Simulation summary

| Formula | Space group | Method | Result |
|---|---|---|---|
| Ba2GeTe5 | Cm, No. 8 | r2SCAN | conventional cell volume (16 atoms) 622.5 Å³ |
| ordered Ta1.5Nb0.5O5 | Cm, No. 8 | TM | cell volume V (28 atoms) 390.4 Å³ |
| AcAlO3 | Pm-3m, No. 221 | r2SCAN | unit cell volume (5 atoms) 57.55 Å³ |
| YCuMg5 | P4/mmm, No. 123 | r²SCAN+rVV10+SOC | volume of the conventional unit cell 158.9 Å³; number of atoms in the cell 7 |